Within PET-OMat-S (machine-learned potential), LiVO2 (R-3m) (remark: doubtful: it relaxed to a cell whose proportions differ from the given one's by over 8%) is found to have a unit cell volume (hexagonal axes) of 113.4 Å³ and a number of atoms in the cell of 12.

Within rVV10, 4H-SnSe₂ (P6₃mc, No. 186) is found to have a volume of the unit cell of 161.8 Å³ and a number of formula units Z of 2.

Within DFT (LDA), MnAgAl₂ (P4/mmm, No. 123) is found to have a volume of the conventional unit cell of 55.29 Å³ and a number of atoms in the cell of 4.

Within DFT (r2SCAN), Zr₂SiP₃ (P-4m2, No. 115) is found to have a cell volume V of 101.3 Å³ and a number of atoms in the cell of 6.

Within DFT (r2SCAN), Zr₂GeSiO₈ (I-4, No. 82) is found to have a conventional cell volume (24 atoms) of 244.6 Å³.

Within r²SCAN+rVV10, Ba₂AgZrSe₅ (Cmc2₁, No. 36) is found to have a cell volume (36 atoms) of 1002 Å³.

Within WC, CdSnAs₂ (Ama2, No. 40) is found to have a unit cell volume (Z = 8) of 896.2 Å³.

Within PET-OMat-S (machine-learned potential), La₂Cu₃Al (P6₃/mmc, No. 194) is found to have a volume of the conventional unit cell (Z = 2) of 235.8 Å³.

RbHf₇Nb₂N₁₀ (R-3m, No. 166) was studied in DFT (r2SCAN), where its volume of the unit cell (hexagonal axes) equals 732.6 Å³ and its number of formula units Z equals 3.

Within DFT (r2SCAN), ZrTaCu₂Ge₄ (P4mm, No. 99) is found to have a volume of the conventional unit cell of 125.8 Å³, a number of atoms in the cell of 8 and a volume per atom of 15.73 Å³.

AgCuSF6 (P1) was studied in r²SCAN+rVV10, where its unit-cell volume (72 atoms) equals 951.8 Å³.

ordered Hg₀.₂₅Zn₀.₇₅ (Pnma, No. 62) was studied in DFT (r2SCAN), where its conventional cell volume (16 atoms) equals 280.8 Å³.

BeHg₃Se₂Te₂ (Pmm2, No. 25) was studied in PET-MAD-S 1.6 (machine-learned potential), where its unit cell volume (8 atoms) equals 231.6 Å³ and its volume per atom equals 28.95 Å³.

Within DFT (LDA), Sn2S3Se (C2/m) is found to have a unit-cell volume of 537.3 Å³ and a number of atoms in the cell of 24.

Sc3Au4In (P4/mmm) was studied in DFT (r2SCAN), where its volume of the unit cell (Z = 1) equals 154.6 Å³ and its volume per atom equals 19.33 Å³.

TiMoS3Se (P3m1) was studied in PBE+D3(BJ), where its cell volume (6 atoms) equals 109.7 Å³.

Within SevenNet-l3i5 (machine-learned potential), corundum-type Ti₂O₃ (R-3c, No. 167) is found to have a cell volume V (hexagonal axes, Z = 6) of 316.5 Å³ and a volume per atom of 10.55 Å³.

Sc₃VO₆ (Ia-3, No. 206) was studied in r²SCAN+U, where its volume of the unit cell equals 922.4 Å³, its number of atoms in the cell equals 80 and its volume per atom equals 11.53 Å³.

LaReSbBi (I4/mmm, No. 139) was studied in MACE-MPA-0 (machine-learned potential), where its cell volume (Z = 4) equals 430.0 Å³.

Within DFT (LDA), TaNb3Se8 (P-3m1) is found to have a volume of the unit cell of 243.7 Å³, a number of atoms in the cell of 12 and a volume per atom of 20.31 Å³.

Al₅N₂P₂As (I-4m2, No. 119) was studied in DFT (PBEsol), where its unit-cell volume (Z = 2) equals 322.2 Å³.

Mn₃Sn (Pm-3n, No. 223) was studied in DFT (r2SCAN) (remark: not the ground state), where its unit cell volume (Z = 2) equals 134.8 Å³.

CaZn₂AsN (Cmcm, No. 63) was studied in DFT (r2SCAN), where its unit cell volume (Z = 4) equals 329.2 Å³.

YCd₄O(BO₃)₃ (Cm, No. 8) was studied in hybrid DFT (HSE06), where its cell volume V (Z = 2) equals 429.8 Å³.